InSnSb [R3m] / DFT (PBEsol) / unit cell volume (hexagonal axes, 18 atoms): 516.6 Å³ / volume per atom: 28.70 Å³
Ta₆O₇ [Fm3̄m] / r2SCAN meta-GGA / unit cell volume (52 atoms): 622.4 Å³ / volume per atom: 11.97 Å³
alpha-Mg₂P₂O₇ / MACE-MPA-0 (machine-learned potential) / unit cell volume: 493.1 Å³ / number of formula units Z: 4
Hf₄Se [Pm3̄m] / r2SCAN meta-GGA / unit cell volume: 117.4 Å³ / number of formula units Z: 1 / volume per atom: 23.48 Å³
Ra₂AsCl [R3̄m] / r2SCAN+rVV10 / unit cell volume (hexagonal axes): 470.9 Å³ / number of formula units Z: 3
Ruddlesden-Popper Ba₃Zr₂S₇ [P4₂/mnm] / BEEF-vdW / unit cell volume (48 atoms): 1312 Å³ / volume per atom: 27.34 Å³
Sr₂NiCu [R3m] / DFT (PBEsol) / unit cell volume (hexagonal axes, 12 atoms): 345.1 Å³
Cd₃CoC₄O₁₂ [R3̄] / PBE+U / unit cell volume (hexagonal axes, 60 atoms): 685.2 Å³ / volume per atom: 11.42 Å³
Ca₂ZnSb₂ [Pm] / r2SCAN meta-GGA / unit cell volume (Z = 9): 1249 Å³ / volume per atom: 27.76 Å³
MnTi2O4 [Fd-3m] / r2SCAN meta-GGA / unit cell volume (Z = 8): 625.0 Å³
LiRuIn₂ [Fm3̄m] / DFT (PBEsol) / unit cell volume: 265.4 Å³ / number of atoms in the cell: 16
SrAl2TiO6 [R32] / rigid-ion Morse (force field) / unit cell volume (hexagonal axes, 30 atoms): 317.0 Å³
Li₁₀Be₂O₇ [C2] / DFT (PBE) / unit cell volume (38 atoms): 315.0 Å³ / volume per atom: 8.290 Å³
BaZnS₂ [P3₁21] / HSEsol / unit cell volume (12 atoms): 316.7 Å³
SnWO5 [Pmn21] / DFT-LDA / unit cell volume: 194.2 Å³ / number of atoms in the cell: 14
Fe₂PtNi [P2/m] / PET-OMat-S (machine-learned potential) / unit cell volume (Z = 1): 50.85 Å³